## La2Ir4ZnGe3 (space group P-4m2), neutral Ge-on-Ir antisite (site 1 of 3), 30-atom cell, from the pure elements
DFT-LDA results
remark: doubtful: it includes the strain energy of another functional's geometry
formation enthalpy: 1.30 eV

## BeHgZn2Te4 (space group I-4), neutral Li interstitial, 32-atom cell, from the pure elements
GGA-PBEsol results
formation enthalpy: 0.10 eV